Calculated properties

trigonal Sr2CN2H2 [P-3m1] | rev-vdW-DF2 | volume of the conventional unit cell: 117.8 Å³ | number of atoms in the cell: 7 | volume per atom: 16.83 Å³
HfGeSi2N4O2 [P1] | MACE-MPA-0 (machine-learned potential) | conventional cell volume: 141.4 Å³ | number of formula units Z: 1
monoclinic BaSrLaNbO6 [Cm] | PBEsol | unit cell volume (Z = 2): 307.0 Å³
tetragonal La2Pd4InP3 [P-4m2] | r2SCAN | volume of the conventional unit cell: 190.0 Å³ | number of atoms in the cell: 10 | volume per atom: 19.00 Å³
monoclinic CaTi2O5 [C2] | HSE06 (remark: doubtful: the cell isn't fully relaxed) | volume of the unit cell (Z = 6): 566.9 Å³
cubic Ba2UCdO6 [Fm-3m] | MACE-MPA-0+D3(BJ) (machine-learned potential) | unit-cell volume: 658.3 Å³ | number of atoms in the cell: 40 | volume per atom: 16.46 Å³
monoclinic NiSe6F2 [C2/m] | rev-vdW-DF2 | unit cell volume (18 atoms): 386.3 Å³
tetragonal Ag2SiO3(O2) [I41/a] | r2SCAN | unit cell volume (Z = 16): 1678 Å³